Compound	Symmetry	Case	observed	Method	Result
CrSb(0001) on top of CaTiSiO5(100)	-	-	-	r²SCAN+rVV10	shortest distance across 1.97 Å; interface dipole -0.55 eV
V3Ti4C3N4	R3m	-	-	BEEF-vdW	density of states within about 0.4 eV of the Fermi level 0.522 states/eV per atom
YZnGa	P63mc	at 4 GPa	-	DFT-r2SCAN	lowest optical phonon at the zone centre (negative if imaginary) 120.5 cm⁻¹
CoV3Ti2	R-3m	-	-	DFT-r2SCAN	mean Bader charge (Ti) 1.16 e; mean Bader charge (V) -0.17 e; mean Bader charge (Co) -1.81 e
Ba2Mo3O10	C2/m	-	-	r²SCAN+U	vibrational free energy (50 K) 64 meV/atom; vibrational free energy (100 K) 61 meV/atom; vibrational free energy (200 K) 50 meV/atom; vibrational free energy (298 K) 30 meV/atom; vibrational free energy (600 K) -65 meV/atom; vibrational free energy (1000 K) -247 meV/atom
CaNb2O6	Pbcn	-	-	DFT-HSE06	theoretical least direct gap 5.43 eV; theoretical band gap with spin-orbit coupling 5.34 eV
Cu8Mn	I4/mmm	-	-	DFT-r2SCAN	bulk modulus 151 GPa
Y3Fe5O12	Ia-3d	-	static permittivity = 15 (garnet, ceramic)	r²SCAN+U, with HSE06's ε∞	static dielectric constant 16.0
Al4CdAs4Se	R3m	hole transport	-	HSE06 + SOC	highest power factor over relaxation time (with a coefficient of at least 100 microvolt per K, 300 K) 4.3 ×10¹⁰ W/(m K² s)
Ga3AuLa2	Pmm2	-	-	DFT-r2SCAN	permittivity at 633 nm (ε1) 1.6; permittivity at 633 nm (ε2) 13
Ti2GaBiS6	P21/m	-	-	DFT-r2SCAN	mean Bader basin volume (Bi) 22.1 Å³; mean Bader basin volume (Ga) 12.6 Å³; mean Bader basin volume (Ti) 9.9 Å³; mean Bader basin volume (S) 26.5 Å³
Y6CoCl10	P-1	-	-	r²SCAN+rVV10	electron mass (at 14° from [01−1]) 11 m_e; electron mass (at 4° from a) 32 m_e; electron mass (at 19° from [111]) 46 m_e